Mg₃In₃Sn₂ (space group Pmmm); r²SCAN; hull distance 83 meV/atom; E_coh per atom 2.42 eV atom⁻¹; DOS at the Fermi level 0.38 per eV per atom; γ_bare 7.28 mJ/(mol K²); density ρ 5.67 g/cc; formation enthalpy with spin-orbit coupling -0.063 eV atom⁻¹
Y₄Cu₂ZnAl (space group R3̄m); r²SCAN; hull distance 48 meV/atom; E_coh per atom 3.96 eV atom⁻¹; DOS at the Fermi level 0.68 per eV per atom; γ_bare 12.72 mJ/(mol K²); density ρ 5.39 g/cc
CsCr₂TiO₈ (space group C2/m); r2SCAN+U; hull distance 55 meV/atom; DOS at the Fermi level 0.15 per eV per atom; γ_bare 4.4 mJ/(mol K²); density ρ 3.27 g/cc
SmPt₃B (space group P4mm); r²SCAN (remark: 4f levels left out); hull distance 0.0 meV/atom; DOS at the Fermi level 0.13 per eV per atom; γ_bare 1.55 mJ/(mol K²); density ρ 15.36 g/cc; formation enthalpy with spin-orbit coupling -0.959 eV atom⁻¹
LaAuGa₂ (space group Cmcm); r²SCAN; hull distance 9 meV/atom; E_coh per atom 4.05 eV atom⁻¹; DOS at the Fermi level 0.47 per eV per atom; γ_bare 4.44 mJ/(mol K²); density ρ 8.94 g/cc; formation enthalpy with spin-orbit coupling -0.809 eV atom⁻¹
Ag₄AuZn₂ (space group Pbam); r²SCAN; hull distance 71 meV/atom; E_coh per atom 2.57 eV atom⁻¹; DOS at the Fermi level 0.28 per eV per atom; γ_bare 4.69 mJ/(mol K²); density ρ 10.67 g/cc; formation enthalpy with spin-orbit coupling -0.021 eV atom⁻¹
BrCl₃F₄ (space group P1̄); r2SCAN+rVV10; hull distance 140 meV/atom; E_coh per atom 1.69 eV atom⁻¹; DOS at the Fermi level 0.07 per eV per atom; γ_bare 1.28 mJ/(mol K²); density ρ 2.66 g/cc
Ca₂YZn₄Ge₄ (space group Immm); r²SCAN; hull distance 22 meV/atom; E_coh per atom 3.24 eV atom⁻¹; DOS at the Fermi level 0.30 per eV per atom; γ_bare 7.8 mJ/(mol K²); density ρ 5.47 g/cc
TmFe6Ge6 (space group Immm); r²SCAN; hull distance 0.0 meV/atom; DOS at the Fermi level 0.36 per eV per atom; γ_bare 11.0 mJ/(mol K²); density ρ 8.50 g/cc; total moment (4f moments not included) 0.00 μB per formula unit
FeNi₃Ge (space group C2/c); r²SCAN; hull distance 41 meV/atom; E_coh per atom 4.66 eV atom⁻¹; DOS at the Fermi level 0.46 per eV per atom; γ_bare 5.45 mJ/(mol K²); density ρ 8.89 g/cc
Ti₅Co₆Al (space group Immm); r²SCAN; hull distance 9 meV/atom; E_coh per atom 5.08 eV atom⁻¹; DOS at the Fermi level 0.42 per eV per atom; γ_bare 12.0 mJ/(mol K²); density ρ 6.58 g/cc
Rh₂PdAl₃ (space group P4/mmm); r²SCAN; hull distance 31 meV/atom; E_coh per atom 5.35 eV atom⁻¹; DOS at the Fermi level 0.31 per eV per atom; γ_bare 4.38 mJ/(mol K²); density ρ 8.01 g/cc
Ti₂NiRh₅ (space group Pbam); r²SCAN; hull distance 3 meV/atom; E_coh per atom 5.79 eV atom⁻¹; DOS at the Fermi level 0.69 per eV per atom; γ_bare 12.96 mJ/(mol K²); density ρ 10.25 g/cc
HfPd₅In₄ (space group P4/mmm); r²SCAN; hull distance 59 meV/atom; E_coh per atom 4.25 eV atom⁻¹; DOS at the Fermi level 0.36 per eV per atom; γ_bare 8.5 mJ/(mol K²); density ρ 10.97 g/cc; formation enthalpy with spin-orbit coupling -0.602 eV atom⁻¹
LaPd₅ (space group P6/mmm); r²SCAN; hull distance 0.0 meV/atom; E_coh per atom 4.67 eV atom⁻¹; DOS at the Fermi level 0.99 per eV per atom; γ_bare 13.98 mJ/(mol K²); density ρ 10.07 g/cc
CsNa2Si17 (space group Fd-3m); r²SCAN; hull distance 0.0 meV/atom; E_coh per atom 4.16 eV atom⁻¹; DOS at the Fermi level 0.26 per eV per atom; γ_bare 12.4 mJ/(mol K²); density ρ 2.70 g/cc
MnFe₃ (space group P6̄m2); r²SCAN; hull distance 193 meV/atom; E_coh per atom 4.11 eV atom⁻¹; DOS at the Fermi level 0.81 per eV per atom; γ_bare 7.64 mJ/(mol K²); density ρ 7.17 g/cc
Sc₄GaTe₂Se (space group P2/m); r²SCAN; hull distance 34 meV/atom; E_coh per atom 4.55 eV atom⁻¹; DOS at the Fermi level 0.38 per eV per atom; γ_bare 7.12 mJ/(mol K²); density ρ 5.21 g/cc; formation enthalpy with spin-orbit coupling -1.290 eV atom⁻¹
Ti₁₂In₃Sb (space group Pmmm); r²SCAN; hull distance 13 meV/atom; E_coh per atom 4.37 eV atom⁻¹; DOS at the Fermi level 0.96 per eV per atom; γ_bare 36.2 mJ/(mol K²); density ρ 5.99 g/cc; formation enthalpy with spin-orbit coupling -0.247 eV atom⁻¹
Fe₇Ga (space group I4/mmm); r²SCAN; hull distance 3 meV/atom; E_coh per atom 4.50 eV atom⁻¹; DOS at the Fermi level 0.53 per eV per atom; γ_bare 10.00 mJ/(mol K²); density ρ 8.05 g/cc
Ti2NbPd8 (space group C2/m); r²SCAN; hull distance 60 meV/atom; E_coh per atom 4.96 eV atom⁻¹; DOS at the Fermi level 0.47 per eV per atom; γ_bare 12.2 mJ/(mol K²); density ρ 10.35 g/cc
YIn₅ (space group Cmmm); r²SCAN; hull distance 76 meV/atom; E_coh per atom 2.96 eV atom⁻¹; DOS at the Fermi level 0.47 per eV per atom; γ_bare 6.72 mJ/(mol K²); density ρ 7.30 g/cc
Ca₃Ag₂Zn₂Sb₄ (space group P3̄m1); r2SCAN+rVV10; hull distance 29 meV/atom; E_coh per atom 3.16 eV atom⁻¹; DOS at the Fermi level 0.07 per eV per atom; γ_bare 1.8 mJ/(mol K²); density ρ 5.66 g/cc; formation enthalpy with spin-orbit coupling -0.661 eV atom⁻¹
Cu₂MnSbO₄ (space group P3̄m1); r2SCAN+U; hull distance 335 meV/atom; DOS at the Fermi level 0.27 per eV per atom; γ_bare 5.04 mJ/(mol K²); density ρ 5.51 g/cc; formation enthalpy with spin-orbit coupling -1.041 eV atom⁻¹
Rh₅Ge₃ (space group Pbam); r²SCAN; hull distance 25 meV/atom; E_coh per atom 5.33 eV atom⁻¹; DOS at the Fermi level 0.61 per eV per atom; γ_bare 11.52 mJ/(mol K²); density ρ 10.72 g/cc [observed: density = 10.7 g/cm³]
Y₂MnCo (space group Amm2); r²SCAN; hull distance 113 meV/atom; E_coh per atom 4.05 eV atom⁻¹; DOS at the Fermi level 0.64 per eV per atom; γ_bare 6.00 mJ/(mol K²); density ρ 5.48 g/cc
Hf₄Ti₂C₃Sb₃ (space group C2/c); r²SCAN; hull distance 40 meV/atom; E_coh per atom 6.24 eV atom⁻¹; DOS at the Fermi level 0.49 per eV per atom; γ_bare 13.8 mJ/(mol K²); density ρ 10.11 g/cc; formation enthalpy with spin-orbit coupling -0.796 eV atom⁻¹
LaPtSb (space group P63/mmc); r2SCAN+rVV10; hull distance 0.0 meV/atom; E_coh per atom 5.70 eV atom⁻¹; DOS at the Fermi level 0.26 per eV per atom; γ_bare 1.83 mJ/(mol K²); density ρ 10.02 g/cc; formation enthalpy with spin-orbit coupling -1.298 eV atom⁻¹
Y₄Ni₂Ag₅ (space group P2/m); r²SCAN; hull distance 47 meV/atom; E_coh per atom 3.94 eV atom⁻¹; DOS at the Fermi level 0.69 per eV per atom; γ_bare 17.8 mJ/(mol K²); density ρ 7.24 g/cc
NiPt₅ (space group Cmmm); r²SCAN; hull distance 0.0 meV/atom; E_coh per atom 5.58 eV atom⁻¹; DOS at the Fermi level 1.03 per eV per atom; γ_bare 14.58 mJ/(mol K²); density ρ 19.46 g/cc; formation enthalpy with spin-orbit coupling -0.055 eV atom⁻¹
Hf₄Pd₃Pt (space group Pm); r²SCAN; hull distance 12 meV/atom; E_coh per atom 6.24 eV atom⁻¹; DOS at the Fermi level 0.66 per eV per atom; γ_bare 12.48 mJ/(mol K²); density ρ 13.76 g/cc; formation enthalpy with spin-orbit coupling -0.812 eV atom⁻¹
FeNi4Ru (space group P-1); r²SCAN; hull distance 105 meV/atom; E_coh per atom 4.91 eV atom⁻¹; DOS at the Fermi level 0.93 per eV per atom; γ_bare 13.14 mJ/(mol K²); density ρ 9.52 g/cc